Computed values

compound & symmetry & method & remark & result \\
\hline
cubic TiReOsSi & F$\bar{4}$3m, no. 216 & GGA-PBE & - & unit cell volume 223.5 Å³; number of atoms in the cell 16 \\
BaZrNi2Sb2 & R3m & GGA-PBEsol & - & unit cell volume (hexagonal axes) 412.0 Å³; number of atoms in the cell 18 \\
cubic VGe & P2$_{1}$3, no. 198 & r²SCAN & - & unit cell volume 113.5 Å³; number of formula units Z 4; volume per atom 14.19 Å³ \\
tetragonal ordered Sn$_{0.5}$Ge$_{0.5}$S$_{2}$ & I4$_{1}$/a, no. 88 & PBE+D3(BJ) & - & unit cell volume (24 atoms) 571.2 Å³ \\
ZnLaCoAl2 & P4/mmm & GGA-PBEsol & - & unit cell volume 93.21 Å³; number of formula units Z 1 \\
tetragonal Ru$_{2}$Ir$_{9}$Co & P4/mmm, no. 123 & SevenNet-l3i5 (machine-learned potential) & - & unit cell volume (12 atoms) 170.1 Å³ \\
cubic BaSiF$_{6}$ & F$\bar{4}$3m, no. 216 & PBE0 & - & unit cell volume 516.5 Å³; number of atoms in the cell 32; volume per atom 16.14 Å³ \\
monoclinic SiGeO$_{4}$ & P2$_{1}$, no. 4 & GGA-PBE & - & unit cell volume 193.8 Å³; number of formula units Z 2 \\
rhombohedral ordered Na$_{0.5}$Li$_{0.5}$SnCl$_{3}$ & R3, no. 146 & MACE-MPA-0 (machine-learned potential) & - & unit cell volume (hexagonal axes, 30 atoms) 864.4 Å³ \\
cubic TaAl$_{3}$ & Pm$\bar{3}$m, no. 221 & r²SCAN+rVV10 & - & unit cell volume 62.31 Å³; number of formula units Z 1; volume per atom 15.58 Å³ \\
tetragonal BeCoAlO$_{4}$ & P4$_{1}$22, no. 91 & r²SCAN+U & - & unit cell volume 226.5 Å³; number of atoms in the cell 28; volume per atom 8.090 Å³ \\
tetragonal Ge$_{5}$Si & I$\bar{4}$m2, no. 119 & r²SCAN+D3(BJ) & - & unit cell volume (Z = 2) 264.3 Å³ \\
monoclinic La$_{2}$CuSi$_{2}$ & C2/m, no. 12 & GGA-PBEsol & - & unit cell volume 437.9 Å³; number of formula units Z 4; volume per atom 21.90 Å³ \\
tetragonal ordered CoGa$_{0.2}$Al$_{0.8}$ & P4/mmm, no. 123 & r²SCAN & - & unit cell volume (10 atoms) 113.0 Å³ \\
Ta3Hg & Pm-3n & LDA & - & unit cell volume (Z = 2) 139.8 Å³ \\
LiNpBe2H8 & P-3m1 & r²SCAN & - & unit cell volume (12 atoms) 115.7 Å³ \\
tetragonal CeBiHf$_{6}$Si$_{8}$O$_{32}$ & I$\bar{4}$2m, no. 121 & r²SCAN & - & unit cell volume 1073 Å³; number of formula units Z 2; volume per atom 11.18 Å³ \\
1T-NbS2 & P-3m1 & r²SCAN & - & unit cell volume (3 atoms) 61.08 Å³; volume per atom 20.36 Å³ \\
PtPdCd & C2/m & GGA-PBEsol & - & unit cell volume 191.1 Å³; number of formula units Z 4; volume per atom 15.93 Å³ \\
triclinic ordered Na$_{4}$MgIn$_{2}$Sn$_{0.5}$Ge$_{0.5}$Te$_{0.5}$Se$_{2}$S$_{5.5}$ & P1, no. 1 & r²SCAN & - & unit cell volume 846.1 Å³; number of atoms in the cell 32; volume per atom 26.44 Å³ \\
YBi2 & Cmce & LAK & - & unit cell volume 781.1 Å³; number of atoms in the cell 24 \\
tetragonal BaAuZn$_{3}$ & I4mm, no. 107 & optB86b-vdW & - & unit cell volume (Z = 2) 221.2 Å³ \\
hexagonal CoSi$_{2}$Al$_{6}$ & P$\bar{6}$2m, no. 189 & LDA & - & unit cell volume 133.7 Å³; number of atoms in the cell 9 \\
Cd2NH & R-3m & r²SCAN & - & unit cell volume (hexagonal axes) 163.5 Å³; number of formula units Z 3 \\
tetragonal Hf$_{2}$RhAg$_{3}$ & P4mm, no. 99 & MACE-MPA-0 (machine-learned potential) & - & unit cell volume 109.2 Å³; number of formula units Z 1 \\
orthorhombic K$_{2}$SnTe$_{3}$ & Cmce, no. 64 & GGA-PBE & - & unit cell volume 1814 Å³; number of atoms in the cell 48; volume per atom 37.79 Å³ \\
monoclinic VWSiC$_{3}$ & Cm, no. 8 & r²SCAN & - & unit cell volume (Z = 2) 138.1 Å³; volume per atom 11.51 Å³ \\
Y4Ga2O9 & P21/c & r²SCAN & - & unit cell volume 841.2 Å³; number of atoms in the cell 60 \\
CdSe & R3m & GGA-PBEsol & - & unit cell volume (hexagonal axes, 18 atoms) 506.3 Å³; volume per atom 28.13 Å³ \\
alpha-cristobalite SiO$_{2}$ & P4$_{1}$2$_{1}$2, no. 92 & r²SCAN & - & unit cell volume (12 atoms) 170.9 Å³; volume per atom 14.24 Å³ \\
tetragonal AgMnSe$_{2}$ & I$\bar{4}$2d, no. 122 & BEEF-vdW & not the ground state & unit cell volume (Z = 4) 413.4 Å³ \\
Zn4SeTe3 & P3m1 & GGA-PBEsol & - & unit cell volume 212.1 Å³; number of formula units Z 1 \\